DFT results

## TiTaMnPt (No. 216)
GW (G₀W₀@PBE) results
theoretical energy band gap: 0.00 eV

## Na$_{2}$Ag$_{2}$CdBr$_{6}$ (No. 12)
HSE06 results
theoretical energy band gap: 3.20 eV

## C$_{11}$H$_{11}$BrN$_{2}$O$_{2}$ (No. 4)
HSE06 results
theoretical energy band gap: 5.01 eV

## ZnVF$_{6}$ (No. 2)
HSE06 results
theoretical energy band gap: 3.27 eV

## Fe$_{3}$Pu(BO$_{3}$)$_{4}$ (No. 5)
r²SCAN+U results
theoretical energy band gap: 0.59 eV

## Cu$_{3}$Sb (No. 194)
AM05 results
theoretical energy band gap: 0.00 eV

## HfTiSe$_{2}$Te$_{2}$ (No. 164)
HSE06+D3(BJ) results
theoretical energy band gap: 0.00 eV

## Ca5MgTe5S (Cm), +0.75% biaxial strain in the (100) plane
GW (G₀W₀@r²SCAN) results
theoretical energy band gap: 3.18 eV